DFT (r2SCAN) run on Ir₂Ru (Immm, No. 71) finished: CIELAB lightness L* = 89, CIELAB a* (+ red, − green) = 0.00, color parameter b* = 0.00, CIELAB chroma C* = 1
DFT (r2SCAN) run on Heusler GeLiNi₂ finished: CIELAB lightness L* = 76, CIELAB a* (+ red, − green) = -1, color parameter b* = 9, CIELAB chroma C* = 9
DFT (r2SCAN) run on Ca₂CuNRh (P4/mmm, No. 123) finished: CIELAB lightness L* = 81, CIELAB a* (+ red, − green) = -1, color parameter b* = 4, CIELAB chroma C* = 4
DFT (r2SCAN) run on Ca2PdGe2 (C2/m) finished: CIELAB lightness L* = 70, CIELAB a* (+ red, − green) = -2, color parameter b* = -4, CIELAB chroma C* = 4